DFT results

Cu3Ge in No. 221 was studied in r2SCAN, where its distance to the convex hull equals 34 meV/atom, its cohesive energy equals 3.86 eV atom⁻¹, its electronic density of states at the Fermi level N(EF) equals 0.30 per eV per atom, its unrenormalised electronic heat capacity coefficient equals 2.80 mJ/(mol K²) and its density equals 8.82 g/cm^3.